First-principles data

L21 Cu2HfAl
functional: r²SCAN
average vacancy-set energy: 0.52 eV

LaAg2Bi2 in Cmcm
functional: r²SCAN
average vacancy-set energy: 0.86 eV

Fe3Co5 in Cmmm
functional: r²SCAN
average vacancy-set energy: 1.84 eV

Fe13Si3 in Pm-3m
functional: r²SCAN
average vacancy-set energy: 1.19 eV

BaPb3 in P6_3/mmc
functional: r²SCAN
average vacancy-set energy: 0.60 eV

NiGe2 in Cmce
functional: r²SCAN
average vacancy-set energy: 0.48 eV

Ti5VFe4 in P4/mmm
functional: r²SCAN
average vacancy-set energy: 2.18 eV

Sc2Ni3Ru in P6_3/mmc
functional: r²SCAN
average vacancy-set energy: 1.78 eV